Simulation summary

| compound | space group | theory | remark | result |
|---|---|---|---|---|
| K2PdF4 | C2/m | r²SCAN+rVV10 | - | unit cell volume (14 atoms) 232.5 Å³ |
| LaY | P6̄m2 | SevenNet-l3i5 (machine-learned potential) | - | unit cell volume 70.01 Å³; number of atoms in the cell 2 |
| WSSe | P2/m | vdW-DF-C09 | - | cell volume V 113.0 Å³; number of atoms in the cell 6 |
| HfSn₂GeO₈ | Cm | SevenNet-0 (machine-learned potential) | - | unit-cell volume 321.7 Å³; number of formula units Z 2 |
| L21 Rh₂MnSn | - | r²SCAN+rVV10 | - | cell volume 241.9 Å³; number of formula units Z 4 |
| Ta₂Nb₃Ni₁₇TlSb₂ | P4/mmm | DFT-r2SCAN | - | volume of the unit cell (Z = 1) 351.0 Å³ |
| Hf₄AgCu | P4/mmm | SevenNet-0 (machine-learned potential) | - | unit cell volume (Z = 1) 119.1 Å³; volume per atom 19.84 Å³ |
| PuIn₂ | P6/mmm | DFT-r2SCAN | not the ground state; doubtful: it relaxed to a cell whose proportions differ from the given one's by over 8% | volume of the unit cell (Z = 1) 76.53 Å³ |
| CaMgTi₂O₆ | R3 | rigid-ion Morse (force field) | - | volume of the conventional unit cell (hexagonal axes, Z = 3) 344.3 Å³; volume per atom 11.48 Å³ |
| WMoAl10 | P312 | r²SCAN+rVV10 | - | unit cell volume 180.1 Å³; number of atoms in the cell 12 |
| Cd3Zn3Te4Se2 | Cm | PET-OMat-S (machine-learned potential) | - | conventional cell volume (Z = 2) 737.0 Å³ |
| SiGeO4 | P63 | MACE-MPA-0 (machine-learned potential) | - | unit cell volume 206.1 Å³; number of atoms in the cell 12 |
| NaCdP | P6₃/mmc | PBEsol+D3(BJ) | doubtful: it relaxed to a cell whose proportions differ from the given one's by over 8% | unit cell volume (Z = 2) 120.6 Å³ |
| MnCoNi | P3m1 | MACE-MPA-0 (machine-learned potential) | - | unit cell volume 34.26 Å³; number of formula units Z 1; volume per atom 11.42 Å³ |
| Li₂Fe₂WO₈ | P1 | r²SCAN+U | - | unit-cell volume (13 atoms) 126.9 Å³ |
| ReCrO4 | Immm | DFT-PBE | - | cell volume V 252.7 Å³; number of formula units Z 4 |
| Nb₆GeC₃ | P2₁/m | DFT-r2SCAN | - | cell volume V 279.0 Å³; number of atoms in the cell 20 |
| ZrGeCSi | P3m1 | PET-OMAD-S (machine-learned potential) | - | volume of the unit cell 72.51 Å³; number of atoms in the cell 4 |
| hafnium nitride | P6₃/mmc | rVV10 | - | volume of the conventional unit cell (Z = 2) 47.85 Å³ |
| Ge₆SeTe₅ | Cm | PET-OMat-S (machine-learned potential) | - | unit cell volume 664.1 Å³; number of atoms in the cell 24; volume per atom 27.67 Å³ |
| strontium metavanadate | C2/m | DFT-r2SCAN | - | unit-cell volume (Z = 2) 235.5 Å³ |
| 1T-titanium diselenide | P3̄m1 | r²SCAN+D3(BJ) | - | volume of the unit cell (Z = 1) 65.32 Å³ |
| W5Co | Cmmm | PET-OMat-S (machine-learned potential) | - | cell volume (12 atoms) 184.6 Å³ |
| HfSnSe4 | P-1 | rVV10 | - | conventional cell volume 162.2 Å³; number of formula units Z 1 |